Calculations on a missing H atom (V<sub>H</sub>) in CsSbH<sub>2</sub>Cl<sub>8</sub> (P-1) with r2SCAN+rVV10 with HSE06 band edges yield a zero-phonon line for hole capture in charge state -1 of 2.23 eV, a Franck–Condon shift for hole capture at charge -1 of 0.50 eV, an average phonon energy for hole capture in charge state -1 of 22 meV, a lower-bound estimate of the Huang–Rhys parameter S for hole trapping in charge state -1 of 22.1, a ΔE<sub>b</sub> (classical, nonradiative hole capture, q = -1) of 1.50 eV and a peak photon energy emitted if hole capture by the -1 charge state is radiative of 1.73 eV. With r2SCAN with HSE06 band edges, we obtain for a missing Mg atom (V<sub>Mg</sub>) in dolomite-type MgSn(BO<sub>3</sub>)<sub>2</sub> (remark: further charges may be stable) a zero-phonon line (ZPL) for electron capture at q = -1 of 3.59 eV, an E<sub>rel</sub> (e⁻ capture at q = -1) of 1.29 eV, an average phonon energy for electron capture in charge state -1 of 93 meV, a lower bound on the HR factor for electron capture at charge -1 of 13.8, a classical activation energy for non-radiative electron capture by a centre of charge -1 of 1.03 eV and a PL peak position for radiative electron capture by the -1 charge state of 2.31 eV. With r2SCAN with HSE06 band edges, we obtain for a missing O atom (V<sub>O</sub>) in GeAt<sub>4</sub>O<sub>12</sub> (P-1) (site 2i at 0.16 0.24 0.88) (remark: further charges may be stable) a zero-phonon line (ZPL) for electron capture at q = +2 of 1.93 eV, an E<sub>rel</sub> (e⁻ capture at q = +2) of 1.24 eV, an average phonon energy for electron capture in charge state +2 of 33 meV, a classical activation energy for non-radiative electron capture by a centre of charge +2 of 0.10 eV, a PL peak position for radiative electron capture by the +2 charge state of 0.69 eV and a 300 K emission peak width (FWHM) for capture of a CBM electron by the +2 charge state of 0.63 eV. With r2SCAN with HSE06 band edges, we obtain for Al at the Si position (Al<sub>Si</sub>) in BaZn<sub>2</sub>Si<sub>2</sub>O<sub>7</sub> (Cmcm) (remark: further charges may be stable) a zero-phonon line (ZPL) for electron capture at q = 0 of 3.53 eV, an E<sub>rel</sub> (e⁻ capture at q = 0) of 1.20 eV, an average phonon energy for electron capture in charge state 0 of 58 meV, a lower bound on the HR factor for electron capture at charge 0 of 20.8, a classical activation energy for non-radiative electron capture by a centre of charge 0 of 1.14 eV and a PL peak position for radiative electron capture by the 0 charge state of 2.34 eV. Calculations on antisite Ca on the Al sublattice (Ca<sub>Al</sub>) in Ca<sub>3</sub>AlN<sub>3</sub> (P2<sub>1</sub>/c) with r2SCAN with HSE06 band edges (remark: further charges may be stable) yield a zero-phonon line (ZPL) for electron capture at q = 0 of 2.85 eV, an E<sub>rel</sub> (e⁻ capture at q = 0) of 0.55 eV, an average phonon energy for electron capture in charge state 0 of 52 meV, a lower bound on the HR factor for electron capture at charge 0 of 10.5, a classical activation energy for non-radiative electron capture by a centre of charge 0 of 2.40 eV and a PL peak position for radiative electron capture by the 0 charge state of 2.30 eV. With r2SCAN+rVV10 with HSE06 band edges, we obtain for N at the Se position (N<sub>Se</sub>) in TlLaGeSe<sub>4</sub> (Pbca) (site 8c at 0.09 0.66 0.7) a zero-phonon line (ZPL) for electron capture at q = 0 of 1.76 eV, an E<sub>rel</sub> (e⁻ capture at q = 0) of 0.73 eV, an average phonon energy for electron capture in charge state 0 of 23 meV, a classical activation energy for non-radiative electron capture by a centre of charge 0 of 0.37 eV, a PL peak position for radiative electron capture by the 0 charge state of 1.03 eV and a 300 K emission peak width (FWHM) for capture of a CBM electron by the 0 charge state of 0.47 eV. Calculations on a missing Cd atom (V<sub>Cd</sub>) in MgCd<sub>3</sub>Te<sub>4</sub> (Amm2) (site 2a at 0 0 0.5) with r2SCAN+rVV10 with HSE06 band edges (remark: further charges may be stable) yield a zero-phonon line (ZPL) for electron capture at q = -1 of 1.10 eV, an E<sub>rel</sub> (e⁻ capture at q = -1) of 0.33 eV, an average phonon energy for electron capture in charge state -1 of 11 meV, a lower bound on the HR factor for electron capture at charge -1 of 31.3, a classical activation energy for non-radiative electron capture by a centre of charge -1 of 0.45 eV and a PL peak position for radiative electron capture by the -1 charge state of 0.77 eV. Calculations on Nb at the Ti position (Nb<sub>Ti</sub>) in rutile titanium(IV) oxide (P4<sub>2</sub>/mnm) with r2SCAN with HSE06 band edges (remark: further charges may be stable) yield a zero-phonon line for hole capture in charge state 0 of 3.18 eV, a Franck–Condon shift for hole capture at charge 0 of 0.72 eV, an average phonon energy for hole capture in charge state 0 of 78 meV, a lower-bound estimate of the Huang–Rhys parameter S for hole trapping in charge state 0 of 9.3, a ΔE<sub>b</sub> (classical, nonradiative hole capture, q = 0) of 2.10 eV and a peak photon energy emitted if hole capture by the 0 charge state is radiative of 2.46 eV. With r2SCAN with HSE06 band edges, we obtain for antisite Sr on the Pt sublattice (Sr<sub>Pt</sub>) in Sr<sub>8</sub>PtSi<sub>2</sub>O<sub>14</sub> (C2) (remark: further charges may be stable) a zero-phonon line (ZPL) for electron capture at q = -1 of 2.55 eV, an E<sub>rel</sub> (e⁻ capture at q = -1) of 1.42 eV, an average phonon energy for electron capture in charge state -1 of 43 meV, a lower bound on the HR factor for electron capture at charge -1 of 33.1, a classical activation energy for non-radiative electron capture by a centre of charge -1 of 0.23 eV and a PL peak position for radiative electron capture by the -1 charge state of 1.13 eV. Calculations on a missing S atom (V<sub>S</sub>) in AgMg<sub>2</sub>InS<sub>4</sub> (I-42m) with r2SCAN with HSE06 band edges (remark: further charges may be stable) yield a zero-phonon line (ZPL) for electron capture at q = +2 of 1.54 eV, an E<sub>rel</sub> (e⁻ capture at q = +2) of 1.30 eV, an average phonon energy for electron capture in charge state +2 of 11 meV, a lower bound on the HR factor for electron capture at charge +2 of 114.0 and a classical activation energy for non-radiative electron capture by a centre of charge +2 of 0.01 eV. With r2SCAN+rVV10 with HSE06 band edges, we obtain for S on O's site in Au2(SeO3)2(SeO4) (Cmc21) (site 8b at 0.08 0.04 0.18) a zero-phonon line (ZPL) for electron capture at q = +1 of 1.78 eV, an E<sub>rel</sub> (e⁻ capture at q = +1) of 0.41 eV, an average phonon energy for electron capture in charge state +1 of 51 meV, a lower bound on the HR factor for electron capture at charge +1 of 8.2, a classical activation energy for non-radiative electron capture by a centre of charge +1 of 1.12 eV and a PL peak position for radiative electron capture by the +1 charge state of 1.36 eV. Calculations on S vacancy in Ba4SeS3 (Cmmm) (site 4e at 0.25 0.25 0) with r2SCAN+rVV10 with HSE06 band edges (remark: further charges may be stable) yield a zero-phonon line for hole capture in charge state +1 of 1.70 eV and an average phonon energy for hole capture in charge state +1 of 17 meV. Calculations on In at the Cd position (In<sub>Cd</sub>) in CdPtGeO<sub>5</sub> (C2/c) with r2SCAN with HSE06 band edges (remark: further charges may be stable) yield a zero-phonon line for hole capture in charge state 0 of 1.82 eV, a Franck–Condon shift for hole capture at charge 0 of 0.75 eV, an average phonon energy for hole capture in charge state 0 of 64 meV, a lower-bound estimate of the Huang–Rhys parameter S for hole trapping in charge state 0 of 11.7, a ΔE<sub>b</sub> (classical, nonradiative hole capture, q = 0) of 0.38 eV and a peak photon energy emitted if hole capture by the 0 charge state is radiative of 1.06 eV. With r2SCAN with HSE06 band edges, we obtain for C at the O position (C<sub>O</sub>) in Ba<sub>2</sub>TiO<sub>4</sub> (dibarium titanate) (P2<sub>1</sub>/c) (site 4e at 0.14 0.68 0.64) (remark: further charges may be stable) a zero-phonon line (ZPL) for electron capture at q = +4 of 2.95 eV, an average phonon energy for electron capture in charge state +4 of 89 meV and a 300 K emission peak width (FWHM) for capture of a CBM electron by the +4 charge state of 0.77 eV. With r2SCAN+rVV10 with HSE06 band edges, we obtain for Mg on In's site in BaIn2Se4 (Fddd) (site 32h at 0.09 0.3 0.25) (remark: further charges may be stable) a zero-phonon line (ZPL) for electron capture at q = 0 of 2.11 eV, an E<sub>rel</sub> (e⁻ capture at q = 0) of 0.64 eV, an average phonon energy for electron capture in charge state 0 of 18 meV, a lower bound on the HR factor for electron capture at charge 0 of 36.2, a classical activation energy for non-radiative electron capture by a centre of charge 0 of 0.84 eV and a PL peak position for radiative electron capture by the 0 charge state of 1.47 eV. Calculations on P at the C position (P<sub>C</sub>) in C<sub>22</sub>H<sub>14</sub> (pentacene) (P2<sub>1</sub>) (site 2a at 0.4 0.46 0.58) with r2SCAN+rVV10 with HSE06 band edges yield a zero-phonon line (ZPL) for electron capture at q = +1 of 2.38 eV, an E<sub>rel</sub> (e⁻ capture at q = +1) of 0.54 eV, an average phonon energy for electron capture in charge state +1 of 51 meV, a classical activation energy for non-radiative electron capture by a centre of charge +1 of 1.58 eV, a PL peak position for radiative electron capture by the +1 charge state of 1.84 eV and a 300 K emission peak width (FWHM) for capture of a CBM electron by the +1 charge state of 0.45 eV. With r2SCAN with HSE06 band edges, we obtain for S on O's site in monoclinic Y2O3 (C2/m) (site 2a at 0 0 0) (remark: further charges may be stable) a zero-phonon line (ZPL) for electron capture at q = +1 of 4.73 eV, an E<sub>rel</sub> (e⁻ capture at q = +1) of 0.58 eV, an average phonon energy for electron capture in charge state +1 of 49 meV, a lower bound on the HR factor for electron capture at charge +1 of 11.8 and a PL peak position for radiative electron capture by the +1 charge state of 4.15 eV. With r2SCAN with HSE06 band edges, we obtain for Sc on Zr's site in monoclinic ZrO2 (P21/c) a zero-phonon line (ZPL) for electron capture at q = 0 of 4.44 eV, an E<sub>rel</sub> (e⁻ capture at q = 0) of 1.03 eV, an average phonon energy for electron capture in charge state 0 of 53 meV, a lower bound on the HR factor for electron capture at charge 0 of 19.3, a classical activation energy for non-radiative electron capture by a centre of charge 0 of 2.82 eV and a PL peak position for radiative electron capture by the 0 charge state of 3.41 eV. Calculations on N on O's site in Ba3V2O8 (R-3m) (site 6c at 0 0 0.33) with r2SCAN with HSE06 band edges (remark: further charges may be stable) yield a zero-phonon line (ZPL) for electron capture at q = 0 of 3.04 eV, an E<sub>rel</sub> (e⁻ capture at q = 0) of 1.21 eV, an average phonon energy for electron capture in charge state 0 of 66 meV, a classical activation energy for non-radiative electron capture by a centre of charge 0 of 0.69 eV, a PL peak position for radiative electron capture by the 0 charge state of 1.83 eV and a 300 K emission peak width (FWHM) for capture of a CBM electron by the 0 charge state of 0.72 eV. Calculations on N at the O position (N<sub>O</sub>) in Sr<sub>2</sub>In<sub>2</sub>O<sub>5</sub> (C2/m) (site 4i at 0.35 0 0.08) with r2SCAN with HSE06 band edges yield a zero-phonon line for hole capture in charge state -1 of 1.67 eV. With r2SCAN with HSE06 band edges, we obtain for a missing O atom (V<sub>O</sub>) in Sr<sub>3</sub>WO<sub>6</sub> (tristrontium tungstate) (P2<sub>1</sub>/c) (site 4e at 0.39 0.05 0.28) (remark: further charges may be stable; From another starting structure this defect rearranged the whole cell, so a lower form exists, its energies are upper limits, and its levels may be wrong) a zero-phonon line for hole capture in charge state +1 of 3.50 eV, an average phonon energy for hole capture in charge state +1 of 49 meV and a peak photon energy emitted if hole capture by the +1 charge state is radiative of 2.16 eV. Calculations on a H interstitial (H<sub>i</sub>) in cubic perovskite caesium calcium fluoride with r2SCAN with HSE06 band edges yield a zero-phonon line for hole capture in charge state -1 of 5.67 eV, a Franck–Condon shift for hole capture at charge -1 of 2.15 eV, an average phonon energy for hole capture in charge state -1 of 31 meV, a lower-bound estimate of the Huang–Rhys parameter S for hole trapping in charge state -1 of 68.6 and a peak photon energy emitted if hole capture by the -1 charge state is radiative of 3.52 eV. Calculations on Ti at the Ta position (Ti<sub>Ta</sub>) in weberite-type Y<sub>3</sub>TaO<sub>7</sub> (C222<sub>1</sub>) with r2SCAN with HSE06 band edges (remark: further charges may be stable) yield a zero-phonon line (ZPL) for electron capture at q = 0 of 4.20 eV, an E<sub>rel</sub> (e⁻ capture at q = 0) of 1.28 eV, an average phonon energy for electron capture in charge state 0 of 53 meV, a lower bound on the HR factor for electron capture at charge 0 of 24.3, a classical activation energy for non-radiative electron capture by a centre of charge 0 of 1.67 eV and a PL peak position for radiative electron capture by the 0 charge state of 2.92 eV. With r2SCAN with HSE06 band edges, we obtain for a H interstitial (H<sub>i</sub>) in AgBSe<sub>2</sub> (I-42d) a zero-phonon line (ZPL) for electron capture at q = +1 of 1.55 eV and an E<sub>rel</sub> (e⁻ capture at q = +1) of 1.73 eV.